| formula | method | metal–substrate distance [Å] |
|---|---|---|
| SrO (110)/W (110) interface | r2SCAN+rVV10 | 2.30 |